First-principles data

[r2SCAN + SOC] ferroelectric LiNbO3 in R3c, holes: maximum PF/τ at 300 K = 29 ×10¹⁰ W/(m K² s), maximum PF/τ at 600 K = 38 ×10¹⁰ W/(m K² s), maximum PF/τ at 900 K = 41 ×10¹⁰ W/(m K² s)
[r2SCAN + SOC] chalcopyrite silver aluminum diselenide in I-42d, hole carriers: maximum PF/τ at 300 K = 21 ×10¹⁰ W/(m K² s), maximum PF/τ at 600 K = 38 ×10¹⁰ W/(m K² s), maximum PF/τ at 900 K = 44 ×10¹⁰ W/(m K² s)
[r2SCAN + SOC] ScTaCo2Sb2 in Pmn2_1, hole carriers (remark: The undoped crystal's own electrons and holes change the coefficient by 10 μV/K or more up to 10¹⁹ per cm³ at 900 K, and the second set's often at heavier doping and lower temperature too. Those values hang on the gap, and on giving electrons and holes the same relaxation time. HSE06 gives these bands a gap of 1.21 eV): maximum PF/τ at 300 K = 6.3 ×10¹⁰ W/(m K² s), maximum PF/τ at 600 K = 18 ×10¹⁰ W/(m K² s), maximum PF/τ at 900 K = 32 ×10¹⁰ W/(m K² s)
[HSE06 + SOC] ZnScRhO4 in Imma, hole carriers: maximum power factor per unit relaxation time (PF/τ) for Seebeck magnitudes ≥ 100 μV/K at 300 K = 8.6 ×10¹⁰ W/(m K² s)
[r2SCAN + SOC] InAsTe3 in P2_1/m, electron transport (remark: The undoped crystal's own electrons and holes change the coefficient by 10 μV/K or more up to 10¹⁹ per cm³ at 300 K, up to 10²⁰ at 600 K and up to 10²⁰ at 900 K, and the second set's often at heavier doping and lower temperature too. Those values, of which some even have their sign reversed, hang on the overlap, and on giving electrons and holes the same relaxation time. r2SCAN can close a real gap. HSE06 gives these bands a gap of 0.09 eV): maximum PF/τ at 300 K = 8.4 ×10¹⁰ W/(m K² s), maximum PF/τ at 600 K = 28 ×10¹⁰ W/(m K² s), maximum PF/τ at 900 K = 50 ×10¹⁰ W/(m K² s)
[HSE06 + SOC] BaSrMgAsP in Cmc2_1, hole carriers: maximum PF/τ at 300 K = 6.8 ×10¹⁰ W/(m K² s), maximum PF/τ at 600 K = 18 ×10¹⁰ W/(m K² s), maximum PF/τ at 900 K = 29 ×10¹⁰ W/(m K² s)
[HSE06 + SOC] Na2PtC2 in P-3m1, hole carriers: maximum power factor per unit relaxation time (PF/τ) for Seebeck magnitudes ≥ 100 μV/K at 300 K = 46 ×10¹⁰ W/(m K² s)
[r2SCAN + SOC] BaSrHfSnO6 in F-43m, electron transport: maximum power factor per unit relaxation time (PF/τ) for Seebeck magnitudes ≥ 100 μV/K at 300 K = 2.5 ×10¹⁰ W/(m K² s), maximum power factor per unit relaxation time (PF/τ) for Seebeck magnitudes ≥ 100 μV/K at 600 K = 8.6 ×10¹⁰ W/(m K² s), maximum power factor per unit relaxation time (PF/τ) for Seebeck magnitudes ≥ 100 μV/K at 900 K = 39 ×10¹⁰ W/(m K² s)